Calculated properties

NbVB4 (space group P6/mmm) | r²SCAN+DMFT at 600 K with a fixed double counting | share of the density of states projected onto magnetic ions at the poorer gap edge in dynamical mean-field theory (0 if there is no gap or a wide band sets it) 0.00 % | electronic heat capacity coefficient by DMFT 6.12 mJ/(mol K²)
Zn3V2N5 (space group Cmc21), double counting: fixed, bands: pbesol, kelvin: 600 | PBEsol+DMFT at 600 K with a fixed double counting | share of the density of states projected onto magnetic ions at the poorer gap edge in dynamical mean-field theory (0 if there is no gap or a wide band sets it) 0.00 % | electronic heat capacity coefficient by DMFT 14 mJ/(mol K²)
tetragonal Zr<sub>2</sub>Ni<sub>2</sub>In (space group No. 127) | PBEsol+DMFT at 600 K with a fixed double counting | share of the density of states projected onto magnetic ions at the poorer gap edge in dynamical mean-field theory (0 if there is no gap or a wide band sets it) 0.00 % | electronic heat capacity coefficient by DMFT 7.85 mJ/(mol K²)
AuBe5-type ZrNi<sub>5</sub> | PBEsol+DMFT at 600 K with a fixed double counting | share of the density of states projected onto magnetic ions at the poorer gap edge in dynamical mean-field theory (0 if there is no gap or a wide band sets it) 0.00 % | electronic heat capacity coefficient by DMFT 32.4 mJ/(mol K²) [experimental value: Sommerfeld coefficient 34.5 mJ/(mol K²) (AuBe5 type)]
cubic La<sub>12</sub>Ni<sub>7</sub> (space group No. 204), double counting: fixed, bands: pbesol, kelvin: 600 | PBEsol+DMFT at 600 K with a fixed double counting | share of the density of states projected onto magnetic ions at the poorer gap edge in dynamical mean-field theory (0 if there is no gap or a wide band sets it) 0.00 % | electronic heat capacity coefficient by DMFT 53 mJ/(mol K²)
B2 TiOs (space group No. 221) | r²SCAN+DMFT at 600 K with a fixed double counting | share of the density of states projected onto magnetic ions at the poorer gap edge in dynamical mean-field theory (0 if there is no gap or a wide band sets it) 0.00 % | electronic heat capacity coefficient by DMFT 0.78 mJ/(mol K²)
ReFe16Al34 (space group I4/m), double counting: fixed, bands: r2scan, kelvin: 600 | r²SCAN+DMFT at 600 K with a fixed double counting | share of the density of states projected onto magnetic ions at the poorer gap edge in dynamical mean-field theory (0 if there is no gap or a wide band sets it) 0.00 % | electronic heat capacity coefficient by DMFT 26 mJ/(mol K²)
VTcGa (space group I4mm) | PBEsol+DMFT at 600 K with a fixed double counting | share of the density of states projected onto magnetic ions at the poorer gap edge in dynamical mean-field theory (0 if there is no gap or a wide band sets it) 0.00 % | electronic heat capacity coefficient by DMFT 11.07 mJ/(mol K²)
tetragonal NiPt (space group No. 141), double counting: fixed, bands: pbesol, kelvin: 600 | PBEsol+DMFT at 600 K with a fixed double counting | share of the density of states projected onto magnetic ions at the poorer gap edge in dynamical mean-field theory (0 if there is no gap or a wide band sets it) 0.00 % | electronic heat capacity coefficient by DMFT 16.2 mJ/(mol K²) [experimental value: Pt0.5Ni0.5 (alloy, disordered fcc, Fm-3m): Sommerfeld coefficient 12.81 mJ/(mol K²) (polycrystal, disordered, low-temperature specific heat)]
alpha-dicobalt silicide (Co2Si) | r²SCAN+DMFT at 600 K with a fixed double counting | share of the density of states projected onto magnetic ions at the poorer gap edge in dynamical mean-field theory (0 if there is no gap or a wide band sets it) 0.00 % | electronic heat capacity coefficient by DMFT 10.5 mJ/(mol K²)
trigonal Ti<sub>6</sub>Mn<sub>6</sub>Co<sub>3</sub>Ga<sub>2</sub>Si (space group No. 164), double counting: fixed, bands: pbesol, kelvin: 600 | PBEsol+DMFT at 600 K with a fixed double counting | share of the density of states projected onto magnetic ions at the poorer gap edge in dynamical mean-field theory (0 if there is no gap or a wide band sets it) 0.00 % | electronic heat capacity coefficient by DMFT 101 mJ/(mol K²)
cubic MgTi<sub>2</sub>Te<sub>4</sub> (space group No. 227), double counting: fixed, bands: pbesol, kelvin: 600 | PBEsol+DMFT at 600 K with a fixed double counting | share of the density of states projected onto magnetic ions at the poorer gap edge in dynamical mean-field theory (0 if there is no gap or a wide band sets it) 0.00 % | electronic heat capacity coefficient by DMFT 87.5 mJ/(mol K²)